Compound & Symmetry & Case & Theory & Remark & Effective mass of electrons [m₀] \\
\hline
BaSbH & P1 & +1.5% biaxial strain in the (010) plane & PBEsol & doubtful: the gap is so narrow that the bands may be inverted & 0.22 \\
chalcopyrite silver thiogallate & - & - & MN12-SX & - & 0.20 \\
Sm2ZrS5 & Pnma & - & r2SCAN & - & 0.71 \\
SrNdIO6 & P-31c & - & r2SCAN & - & 0.72 \\
CsLi2Sb & Pmmn & - & r2SCAN+rVV10 & - & 0.31 \\
ZnSnO3 (zinc metastannate) & C2/m & - & mBEEF & - & 0.23 \\
Zn2Hg2SSe2Te & Pmm2 & - & TASK & - & 0.10 \\
BaMoO4 (barium molybdate) & I41/amd & - & LDA & - & 1.01 \\
InSbTe3 & Pnma & - & r2SCAN+rVV10 & - & 0.37 \\
MgBe2F6 & P-31m & - & r2SCAN & - & 0.59 \\
CaNaAuGeS4 & C2 & (010) in-plane biaxial strain of -4.5%, no out-of-plane cell relaxation & mBEEF & - & 0.56 \\
C4H5AgN4O3 & P21 & - & r2SCAN+rVV10 & - & 2.90 \\
CaThI2Br4 & C2 & - & HSE06+D3(BJ) & - & 0.76 \\
Ac2PaPuN6 & P21/c & - & r2SCAN & - & 4.20 \\
KBaP & F-43m & - & PBEsol & - & 0.25 \\
KMnCl3 & Pm-3m & - & PBEsol & doubtful & 2.73 \\
Ca4SbTe2Cl & I4/mmm & - & LDA & doubtful & 0.35 \\
ScB4P5 & I-4 & - & PBEsol & doubtful & 0.61 \\
K3Sc3SnS8 & R-3m & - & r2SCAN & - & 0.37 \\
CsKLi2ZrTe4 & P2 & - & PBEsol & doubtful & 1.04 \\
Cs3RbTlBr5 & P1 & - & PBEsol & doubtful & 0.69 \\
TlCrMo2O8 & Pnma & - & r2SCAN+U & - & 9.20 \\
Tb2Te4O11 & C2/c & - & r2SCAN & - & 2.20 \\
LaZnFeSnO6 & Pc & - & r2SCAN+U & - & 47.00 \\
MgZn5S6 & C222 & - & mTASK & - & 0.26 \\
Cu3Au3As2 & Fmmm & - & TASK & - & 0.09 \\
Er(IO3)3 & P21/c & - & r2SCAN & - & 2.40 \\
C4H5O4NS & P-1 & - & r2SCAN+rVV10 & - & 3.60 \\
SrTl2MoWO8 & R3m & - & GAM & - & 2.34 \\
K2CuCl3 (potassium trichlorocuprate(I)) & Pnma & - & r2SCAN+rVV10 & - & 0.44 \\
C5H4O3 & P21/c & pressurized to 6 GPa & rVV10 & - & 2.31 \\
Cs4Mg2Cd2AsP3 & Fmm2 & - & r2SCAN & - & 0.27 \\